crystal, symmetry, system, theory, remark, calculated band gap [eV]
orthorhombic NiCu3O6, #65, -, hybrid DFT (HSE06), doubtful, 0.54
Mo4VRu, P4/mmm, -, hybrid DFT (HSE06), -, 0.00
monoclinic K2Hg(NO3)2, #12, -, hybrid DFT (HSE06), -, 4.05
triclinic SnPbGe2Si8, #1, +1.2% equibiaxial strain in (010), hybrid DFT (HSE06), -, 0.62
orthorhombic RbLiBr2, #63, -, GW (G0W0 from r²SCAN), -, 7.33
AcNbO4, I41/a, -, an optimally tuned hybrid with spin-orbit coupling, -, 6.73
Zr2CoNi, Amm2, -2% uniaxial strain along [001], DFT (PBEsol), -, 0.00
trigonal BaZn2Si2, #164, -, hybrid DFT (HSE06), -, 0.00